Calculated properties

[PET-OMat-S (machine-learned potential)] NbTaN₂ [Pmm2, No. 25]: volume of the unit cell = 88.27 Å³, number of formula units Z = 2
[DFT (PBEsol)] WTiSi₄ [P4/mmm, No. 123]: unit cell volume = 81.48 Å³, number of atoms in the cell = 6, volume per atom = 13.58 Å³
[r2SCAN meta-GGA] Zn₄SnS₅ [Imm2, No. 44]: unit cell volume = 434.5 Å³, number of atoms in the cell = 20, volume per atom = 21.73 Å³
[r2SCAN meta-GGA] Hf₄C₃Sb [P6₃/mmc, No. 194]: conventional cell volume (Z = 2) = 237.1 Å³, volume per atom = 14.82 Å³
[DFT (PBE)] CsTaTe3 [P63/mmc]: conventional cell volume = 381.3 Å³, number of formula units Z = 2
[AM05] Cd₂Rh₃Ba [P6/mmm, No. 191]: cell volume = 119.8 Å³, number of atoms in the cell = 6, volume per atom = 19.97 Å³
[PET-MAD-S 1.6 (machine-learned potential)] Al₃GaN₄ [Cm, No. 8]: unit-cell volume = 170.6 Å³, number of formula units Z = 2
[PET-MAD-S 1.6+D3(BJ) (machine-learned potential)] Na₂GeO₃ [Cmc2₁, No. 36]: unit cell volume = 323.3 Å³, number of formula units Z = 4, volume per atom = 13.47 Å³
[r²SCAN+rVV10] Cd₄Mn₂Ba₃Sb₆ [C2/m, No. 12]: unit cell volume (Z = 2) = 939.6 Å³
[r2SCAN meta-GGA] SrTiO₅Te [P2₁, No. 4]: cell volume (16 atoms) = 233.3 Å³
[optB88-vdW] A15 PbNb₃: cell volume V (Z = 2) = 154.5 Å³
[vdW-DF3-opt2] AsSeI [P6₃mc, No. 186]: volume of the conventional unit cell = 171.7 Å³, number of atoms in the cell = 6
[r²SCAN+rVV10] CrI₃O₉ [P6₃, No. 173]: conventional cell volume (Z = 2) = 367.6 Å³, volume per atom = 14.14 Å³
[r2SCAN meta-GGA] Ti₂WMoSi₄ [Pmm2, No. 25]: unit cell volume (8 atoms) = 118.4 Å³
[DFT (PBEsol)] Fe6Pd3PtNi4 [P1]: unit cell volume (Z = 1) = 170.6 Å³
[BEEF-vdW] Cd4Cu [I4/mmm]: cell volume V = 212.5 Å³, number of atoms in the cell = 10
[SevenNet-0 (machine-learned potential)] Cu₂Ce₂O₂TeS [Imma, No. 74]: unit cell volume = 569.8 Å³, number of atoms in the cell = 32, volume per atom = 17.81 Å³
[DFT (PBEsol)] MoWNb₂ [Fm3̄m, No. 225]: cell volume = 262.2 Å³, number of formula units Z = 4
[r2SCAN meta-GGA] Sc₆N₅ [C2/m, No. 12]: unit cell volume (Z = 2) = 276.1 Å³
[r²SCAN+rVV10] ZnCu₄Ni₃ [C2/m, No. 12]: cell volume V (16 atoms) = 176.5 Å³
[PET-OMAD-S (machine-learned potential)] MoHfN₂ [P3̄m1, No. 164]: volume of the unit cell = 42.89 Å³, number of formula units Z = 1, volume per atom = 10.72 Å³
[rev-vdW-DF2] CNOF5 [Cm]: volume of the unit cell (16 atoms) = 236.6 Å³, volume per atom = 14.79 Å³
[vdW-DF3-opt2] Hg₃As₂Cl₂ [P1̄, No. 2]: volume of the conventional unit cell (Z = 1) = 200.8 Å³
[DFT (PBE)] Al₄ZnCdO₈ [F4̄3m, No. 216]: cell volume V = 579.5 Å³, number of formula units Z = 4
[HSE06 hybrid DFT] Mg₆Te₅Se [C2/m, No. 12]: cell volume V (Z = 2) = 602.9 Å³
[r2SCAN meta-GGA] AlCo₃Ti₂ [Cmmm, No. 65]: cell volume = 152.3 Å³, number of atoms in the cell = 12
[r2SCAN meta-GGA] Al₂NP [P3m1, No. 156]: volume of the conventional unit cell (Z = 1) = 60.09 Å³, volume per atom = 15.02 Å³
[DFT (PBEsol)] Hf₃Ge₃N₈ [P6̄, No. 174]: volume of the unit cell (14 atoms) = 203.0 Å³
[r2SCAN meta-GGA] CaZn3O4 [Pmn21]: unit cell volume = 207.7 Å³, number of atoms in the cell = 16, volume per atom = 12.98 Å³
[PET-OMat-S+D3(BJ) (machine-learned potential)] CaSrAsI [Pmm2, No. 25]: unit-cell volume = 173.7 Å³, number of formula units Z = 1
[r2SCAN meta-GGA] GaSc₈C₄ [I4/m, No. 87]: unit cell volume (26 atoms) = 443.0 Å³
[MACE-MPA-0 (machine-learned potential)] Ni₂Ge [P6₃/mmc, No. 194]: cell volume V = 71.24 Å³, number of atoms in the cell = 6